1. FH$_{11}$Sc$_4$ (Cm, monoclinic): r2SCAN+D3(BJ) volume of the conventional unit cell (32 atoms) 242.9 Å³
2. trigonal barium disilicide: PET-OMAD-S (machine-learned potential) volume of the conventional unit cell 73.73 Å³, number of formula units Z 1
3. CaCd5As4 (P-3m1): DFT (LDA) volume of the conventional unit cell (Z = 1) 220.9 Å³, volume per atom 22.09 Å³
4. AgCuFr$_2$OS$_3$ (Cm, monoclinic): DFT-r2SCAN volume of the conventional unit cell (16 atoms) 550.5 Å³, volume per atom 34.41 Å³
5. Cd$_5$S$_3$Se$_3$Zn (P3m1, trigonal): Stillinger-Weber (force field) volume of the conventional unit cell (Z = 1) 304.7 Å³
6. MgN$_2$Ti (Pnma, orthorhombic): MACE-MPA-0+D3(BJ) (machine-learned potential) volume of the conventional unit cell (Z = 4) 178.9 Å³, volume per atom 11.18 Å³
7. CuAlS2 (P-4m2): PBEsol+D3 volume of the conventional unit cell (4 atoms) 71.15 Å³
8. germanium dioxide (I4$_1$/amd, tetragonal): MACE-MPA-0 (machine-learned potential) volume of the conventional unit cell 130.1 Å³, number of atoms in the cell 12, volume per atom 10.84 Å³